Computed values

* Sn2Pb3Ge5 (space group #119): LAK volume of the unit cell 660.8 Å³, number of formula units Z 2
* Hf2V3Ni (space group #166): vdW-DF-cx conventional cell volume (hexagonal axes) 274.7 Å³, number of formula units Z 3, volume per atom 15.26 Å³